DFT results

Within DFT-r2SCAN, Be2Ge2As3P (space group C2) (at 600 K) is found to have a phonon frequency below which 50% of the heat is carried of 67 1/cm and a phonon frequency below which 90% of the heat is carried of 119 1/cm.

ZnNiFe4O8 (space group #160) (T = 600 K) was studied in r²SCAN+U, where its phonon frequency below which 50% of the heat is carried equals 66 1/cm and its phonon frequency below which 90% of the heat is carried equals 156 1/cm.

Within DFT-r2SCAN, CaSO3 (space group P21/c) (at 300 K) is found to have a phonon frequency below which 50% of the heat is carried of 72 1/cm and a phonon frequency below which 90% of the heat is carried of 182 1/cm.

Within r²SCAN+rVV10, Hg3BeTe4 (space group #121) (T = 300 K) is found to have a phonon frequency below which 50% of the heat is carried of 15 1/cm and a phonon frequency below which 90% of the heat is carried of 59 1/cm.

Cu6TiMoSe8 (space group #111) (T = 600 K) was studied in DFT-r2SCAN, where its phonon frequency below which 50% of the heat is carried equals 31 1/cm and its phonon frequency below which 90% of the heat is carried equals 65 1/cm.

AgCr2Se4 (space group #227) (T = 300 K) was studied in DFT-r2SCAN, where its phonon frequency below which 50% of the heat is carried equals 33 1/cm and its phonon frequency below which 90% of the heat is carried equals 103 1/cm.

beta-Mn3Al9Si (T = 300 K) was studied in DFT-r2SCAN, where its phonon frequency below which 50% of the heat is carried equals 96 1/cm and its phonon frequency below which 90% of the heat is carried equals 227 1/cm.

MgGeB2O6 (space group #15) (T = 300 K) was studied in DFT-r2SCAN, where its phonon frequency below which 50% of the heat is carried equals 88 1/cm and its phonon frequency below which 90% of the heat is carried equals 232 1/cm.